DFT results

## Y6TeO12 (R-3)
HSEsol results
unit cell volume (hexagonal axes): 751.5 Å³
number of formula units Z: 3

## SrKSb (Pnma)
PBE results
volume of the conventional unit cell: 488.5 Å³
number of formula units Z: 4
volume per atom: 40.71 Å³